{"compound": "La3Y13", "space_group": "#38", "method": "r2SCAN", "mean Bader basin volume (La) [Å³]": 39.1, "mean Bader basin volume (Y) [Å³]": 32.4}